Computed values

| formula | symmetry | experiment | method | κ_L along a at room temperature (BTE, r2SCAN) [W/mK] | b-axis lattice thermal conductivity at room temperature from the Boltzmann transport equation with r2SCAN [W/mK] | c-axis lattice thermal conductivity at room temperature from the Boltzmann transport equation with r2SCAN [W/mK] | thermal-conductivity-weighted median phonon mean free path at room temperature from r2SCAN BTE calculations [nm] | κ_L (avg., isotopically pure, 300 K, r2SCAN-BTE) [W/mK] | 4-phonon to total scattering rate ratio for heat-carrying modes (phonon BTE, r2SCAN, 300 K) [%] |
|---|---|---|---|---|---|---|---|---|---|
| K5Na2LiSi8 | Pbca | - | DFT (r2SCAN) | 0.43 | 0.39 | 0.49 | 4.7 | 0.44 | 18.0 |
| orthorhombic BiO(PO4) | P2_12_12_1 | - | DFT (r2SCAN) | 4.88 | 2.75 | 3.46 | 42.0 | 3.71 | 10.8 |
| delafossite YCuO2 | R-3m | - | DFT (r2SCAN) | 18.04 | 18.04 | 24.83 | 136.9 | 20.65 | 15.0 |
| rhombohedral ZnAlPS | R3m | - | DFT (r2SCAN) | 22.69 | 22.69 | 19.49 | 158.6 | 22.44 | 8.4 |
| alpha-Al2O3 | R-3c | thermal conductivity = 0.3 W/(cm K) (corundum, in the basal plane, 298 K), thermal conductivity = 35 W/(m K) (sapphire, single crystal, along c, 311 K, high vacuum apparatus) | DFT (r2SCAN) | 34.70 | 34.70 | 38.24 | 49.8 | 35.94 | 3.1 |
| trigonal GaAlGeSiAs2 | P3m1 | - | DFT (r2SCAN) | 49.82 | 49.82 | 31.82 | 275.5 | 46.95 | 9.2 |
| Ca2GeO4 | Pnma | Ca2GeO4 (cunyite, Pnma): thermal conductivity = 0.03 W/(cm K), or 3 W/(m K) (298 K, Cr4+-doped laser crystal) | DFT (r2SCAN) | 5.13 | 7.95 | 8.07 | 48.3 | 7.18 | 3.2 |
| orthorhombic LiGe2N3 | Cmc2_1 | - | DFT (r2SCAN) | 42.07 | 53.59 | 61.84 | 209.2 | 58.52 | 2.5 |